Values from experiment

Experiment gives Hf0.30Ta0.70 (Im-3m, A2 (bcc)) a Sommerfeld coefficient of 8.3 mJ/(mol K²).

Experiment gives CeCu2Si2 (extrapolated to 0 K) a Sommerfeld coefficient of 1050 mJ/(mol K²).

Experiment gives Ce5Rh3 (Pu5Rh3 type, low-temperature value, magnetically ordered state, zero field) a Sommerfeld coefficient of 649.6 mJ/(mol K²).

Experiments find that Rh (from 1.2 to 2.0 K data) has a Sommerfeld coefficient of 4.9 mJ/(mol K²).

Experiment gives Au a Sommerfeld coefficient of 0.736 mJ/(mol K²).

Experiment gives CeAl3 (linear term below 0.2 K) a Sommerfeld coefficient of 1620 mJ/(mol K²).

Experiment gives Nb0.8Ru0.2 a Sommerfeld coefficient of 1.9 mJ/(mol K²).

Experiments find that YbIr2Zn20 (Fd-3m, CeCr2Al20 type) has a Sommerfeld coefficient of 540 mJ/(mol K²).

Experiments find that Sm0.67Y0.33S (gold phase, anomalous low-temperature contribution present) has a Sommerfeld coefficient of 50 mJ/(mol K²).

Experiment gives UNiGa a Sommerfeld coefficient of 44.1 mJ/(mol K²).

Experiments find that UPt3 (low-temperature C/T, heavy-electron) has a Sommerfeld coefficient of 400 mJ/(mol K²).

Experiments find that As has a Sommerfeld coefficient of 0.191 mJ/(mol K²).

Experiment gives Re a Sommerfeld coefficient of 2.47 mJ/(mol K²).

Experiment gives V a Sommerfeld coefficient of 9.92 mJ/(mol K²).

Experiments find that CePt4Ge12 (polycrystal, filled skutterudite, normal state) has a Sommerfeld coefficient of 86 mJ/(mol K²).

Experiments find that HfNi2Al (Heusler) has a Sommerfeld coefficient of 10.848 mJ/(mol K²).

Experiment gives Nb0.993O0.007 (oxygen dissolved in Nb wire) a Sommerfeld coefficient of 7.37 mJ/(mol K²).

Experiments find that YbCo2Zn20 (Fd-3m, CeCr2Al20 type, magnetic C/T below 0.2 K, LuCo2Zn20 subtracted) has a Sommerfeld coefficient of 8050 mJ/(mol K²).

Experiments find that CePt2Si2 has a Sommerfeld coefficient of 130 mJ/(mol K²).

Experiments find that Zr (P63/mmc, hcp) has a Sommerfeld coefficient of 2.8 mJ/(mol K²).

Experiments find that Hg (I4/mmm, β, Aa) has a Sommerfeld coefficient of 1.37 mJ/(mol K²).

Experiment gives NbN0.91 (Fm-3m, B1) a Sommerfeld coefficient of 2.64 mJ/(mol K²).

Experiments find that CeInPt4 (cubic, heavy fermion, C/T extrapolated to 0 K) has a Sommerfeld coefficient of 2500.2 mJ/(mol K²).

Experiment gives Pt a Sommerfeld coefficient of 6.74 mJ/(mol K²).

Experiments find that Pb has a Sommerfeld coefficient of 3.01 mJ/(mol K²).

Experiments find that Np (α) has a Sommerfeld coefficient of 12.4 mJ/(mol K²).

Experiments find that Pb has a Sommerfeld coefficient of 3.04 mJ/(mol K²).

Experiments find that UGaPt (P-62m, Fe2P type) has a Sommerfeld coefficient of 72 mJ/(mol K²).

Experiment gives YbCo2Zn20 (Fd-3m, CeCr2Al20 type) a Sommerfeld coefficient of 8050 mJ/(mol K²).

Experiments find that YbOs4Sb12 (Im-3, filled skutterudite, fit between 2 and 3.5 K, Yb occupancy not refined, Yb2O3 impurity present) has a Sommerfeld coefficient of 37.1 mJ/(mol K²).

Experiments find that Mo (bcc) has a Sommerfeld coefficient of 1.8 mJ/(mol K²).

Experiments find that Ce2Zn17 (linear term extracted from paramagnetic state above 5 TN) has a Sommerfeld coefficient of 160 mJ/(mol K²).